Calculated properties

formula	symmetry	functional	result
CoPdNi4	C2/m	GGA-PBEsol	unit cell volume (Z = 2) 134.2 Å³; volume per atom 11.19 Å³
C2H8MgN2O4S2	P21/c	HSE06+D3	cell volume 469.6 Å³; number of formula units Z 2; volume per atom 12.36 Å³
Ar2BiScF6	Fm-3m	r²SCAN	cell volume 652.4 Å³; number of formula units Z 4; volume per atom 16.31 Å³
Mn5Fe3	Cmmm	r²SCAN	volume of the unit cell 202.6 Å³; number of atoms in the cell 16; volume per atom 12.66 Å³